DFT results

Q: What does DFT-LDA give for BN (space group P-6m2)?
A: The conventional cell volume is 34.24 Å³ and the number of atoms in the cell is 4.

Q: What does r2SCAN meta-GGA give for BaAg2SiS4 (space group I-42m)?
A: The volume of the conventional unit cell (Z = 2) is 369.1 Å³.

Task: estimate the PET-OMat-S (machine-learned potential) result for TaGeAs (space group P3_212).
Answer: cell volume 150.9 Å³ and number of atoms in the cell 9

Task: estimate the DFT-LDA result for MgMnSe2 (space group P-4m2).
Answer: cell volume 97.00 Å³, number of atoms in the cell 4 and volume per atom 24.25 Å³

Task: estimate the r2SCAN meta-GGA result for LiMnSe2 (space group P-31m).
Answer: unit cell volume (Z = 3) 219.2 Å³

Task: estimate the PBEsol+D3 result for Ag2GaBTe2Se2 (space group C2).
Answer: cell volume 380.4 Å³ and number of formula units Z 2

Task: estimate the PET-OMAD-S (machine-learned potential) result for Zr2TiGe2 (space group P4/mbm).
Answer: unit cell volume 179.2 Å³ and number of formula units Z 2

Task: estimate the BEEF-vdW result for 2H-YCuO2.
Answer: unit cell volume 127.0 Å³, number of atoms in the cell 8 and volume per atom 15.87 Å³